1. Hg2 Mg1 (I4/mmm, No. 139): r2SCAN (remark: metallic, and in good metals electrons carry most of the heat) bulk over shear modulus 4.29, longitudinal sound speed 2.47 km/s, transverse sound speed 1.04 km/s, mean sound speed 1.18 km/s, Debye temperature 126 K, minimum lattice thermal conductivity 0.33 W/(m K)
2. CaGe3Se4 (Pm): r2SCAN bulk over shear modulus 1.86, longitudinal sound speed 3.62 km/s, transverse sound speed 2.03 km/s, mean sound speed 2.26 km/s, Debye temperature 230 K, minimum lattice thermal conductivity 0.50 W/(m K)
3. cubic BaVO3: r²SCAN+U bulk over shear modulus 2.01, longitudinal sound speed 6.80 km/s, transverse sound speed 3.72 km/s, mean sound speed 4.15 km/s, Debye temperature 536 K, minimum lattice thermal conductivity 1.5 W/(m K)
4. BaSrZnS3 (Pnma): r²SCAN+rVV10 bulk over shear modulus 1.73, longitudinal sound speed 4.67 km/s, transverse sound speed 2.67 km/s, mean sound speed 2.96 km/s, Debye temperature 302 K, minimum lattice thermal conductivity 0.65 W/(m K)
5. Co2 In1 La8 (C2/m, No. 12): r2SCAN (remark: metallic, and in good metals electrons carry most of the heat) bulk over shear modulus 2.70, longitudinal sound speed 2.71 km/s, transverse sound speed 1.35 km/s, mean sound speed 1.51 km/s, Debye temperature 145 K, minimum lattice thermal conductivity 0.31 W/(m K)
6. Se4 Sr3 Y1 (Cmmm, No. 65): r²SCAN+rVV10 (remark: metallic, and in good metals electrons carry most of the heat) bulk over shear modulus 1.55, longitudinal sound speed 4.58 km/s, transverse sound speed 2.70 km/s, mean sound speed 2.99 km/s, Debye temperature 292 K, minimum lattice thermal conductivity 0.60 W/(m K)
7. Mn1 Pt7 (Fm-3m, No. 225): r2SCAN (remark: metallic, and in good metals electrons carry most of the heat) bulk over shear modulus 3.52, longitudinal sound speed 4.20 km/s, transverse sound speed 1.91 km/s, mean sound speed 2.15 km/s, Debye temperature 259 K, minimum lattice thermal conductivity 0.73 W/(m K)
8. Ni6CuAl5 (Immm): r2SCAN (remark: metallic, and in good metals electrons carry most of the heat) bulk over shear modulus 2.70, longitudinal sound speed 6.37 km/s, transverse sound speed 3.17 km/s, mean sound speed 3.56 km/s, Debye temperature 468 K, minimum lattice thermal conductivity 1.4 W/(m K)
9. Ba2 O6 Sb1 Sn1 (Fm-3m, No. 225): r2SCAN (remark: metallic, and in good metals electrons carry most of the heat) bulk over shear modulus 1.68, longitudinal sound speed 6.19 km/s, transverse sound speed 3.56 km/s, mean sound speed 3.96 km/s, Debye temperature 481 K, minimum lattice thermal conductivity 1.2 W/(m K)
10. Ga1 Nb1 S2 (P-6m2, No. 187): r2SCAN (remark: metallic, and in good metals electrons carry most of the heat) bulk over shear modulus 1.47, longitudinal sound speed 4.57 km/s, transverse sound speed 2.73 km/s, mean sound speed 3.02 km/s, Debye temperature 333 K, minimum lattice thermal conductivity 0.77 W/(m K)
11. MgSn (R-3m): r2SCAN (remark: metallic, and in good metals electrons carry most of the heat) bulk over shear modulus 2.11, longitudinal sound speed 4.04 km/s, transverse sound speed 2.18 km/s, mean sound speed 2.43 km/s, Debye temperature 251 K, minimum lattice thermal conductivity 0.56 W/(m K)
12. BaBiSbO6 (P-31c): r2SCAN bulk over shear modulus 2.32, longitudinal sound speed 4.65 km/s, transverse sound speed 2.43 km/s, mean sound speed 2.72 km/s, Debye temperature 317 K, minimum lattice thermal conductivity 0.81 W/(m K)
13. pyrochlore Cd2Sb2O7: r2SCAN bulk over shear modulus 1.90, longitudinal sound speed 6.56 km/s, transverse sound speed 3.65 km/s, mean sound speed 4.06 km/s, Debye temperature 522 K, minimum lattice thermal conductivity 1.4 W/(m K)
14. La2Pd3Zn6 (P-62m): r2SCAN (remark: metallic, and in good metals electrons carry most of the heat) bulk over shear modulus 4.01, longitudinal sound speed 3.74 km/s, transverse sound speed 1.62 km/s, mean sound speed 1.83 km/s, Debye temperature 204 K, minimum lattice thermal conductivity 0.54 W/(m K)
15. Pb2WO5 (C2/m): r2SCAN bulk over shear modulus 2.16, longitudinal sound speed 2.66 km/s, transverse sound speed 1.43 km/s, mean sound speed 1.59 km/s, Debye temperature 182 K, minimum lattice thermal conductivity 0.45 W/(m K)
16. S1 Ti3 (Cmcm, No. 63): r2SCAN (remark: metallic, and in good metals electrons carry most of the heat) bulk over shear modulus 1.86, longitudinal sound speed 7.24 km/s, transverse sound speed 4.05 km/s, mean sound speed 4.51 km/s, Debye temperature 544 K, minimum lattice thermal conductivity 1.4 W/(m K)
17. cubic perovskite LiBaH3: r2SCAN bulk over shear modulus 0.95, longitudinal sound speed 4.96 km/s, transverse sound speed 3.28 km/s, mean sound speed 3.59 km/s, Debye temperature 457 K, minimum lattice thermal conductivity 1.2 W/(m K)
18. Li2SeO4·H2O (P21, No. 4): r2SCAN bulk over shear modulus 1.28, longitudinal sound speed 4.17 km/s, transverse sound speed 2.58 km/s, mean sound speed 2.84 km/s, Debye temperature 378 K, minimum lattice thermal conductivity 1.0 W/(m K)
19. C1 Zn23 Zr6 (Fm-3m, No. 225): r2SCAN (remark: metallic, and in good metals electrons carry most of the heat) bulk over shear modulus 2.04, longitudinal sound speed 5.04 km/s, transverse sound speed 2.74 km/s, mean sound speed 3.06 km/s, Debye temperature 370 K, minimum lattice thermal conductivity 0.96 W/(m K)
20. Hg1 O7 S2 (P21/c, No. 14): r2SCAN bulk over shear modulus 2.37, longitudinal sound speed 2.76 km/s, transverse sound speed 1.44 km/s, mean sound speed 1.61 km/s, Debye temperature 198 K, minimum lattice thermal conductivity 0.54 W/(m K)
21. Ba2MnSe3 (Pnma): r²SCAN+rVV10 bulk over shear modulus 1.78, longitudinal sound speed 3.76 km/s, transverse sound speed 2.13 km/s, mean sound speed 2.37 km/s, Debye temperature 227 K, minimum lattice thermal conductivity 0.46 W/(m K)
22. Li3 Pa1 Se4 (P2/c, No. 13): r2SCAN bulk over shear modulus 1.89, longitudinal sound speed 3.34 km/s, transverse sound speed 1.86 km/s, mean sound speed 2.07 km/s, Debye temperature 219 K, minimum lattice thermal conductivity 0.50 W/(m K)
23. Bi2 Cs3 Tl1 (Ibam, No. 72): r²SCAN+rVV10 bulk over shear modulus 1.96, longitudinal sound speed 1.77 km/s, transverse sound speed 0.97 km/s, mean sound speed 1.08 km/s, Debye temperature 88 K, minimum lattice thermal conductivity 0.15 W/(m K)
24. Al5 Co4 Pt1 (P4/mmm, No. 123): r2SCAN (remark: metallic, and in good metals electrons carry most of the heat) bulk over shear modulus 1.70, longitudinal sound speed 6.49 km/s, transverse sound speed 3.73 km/s, mean sound speed 4.14 km/s, Debye temperature 538 K, minimum lattice thermal conductivity 1.5 W/(m K)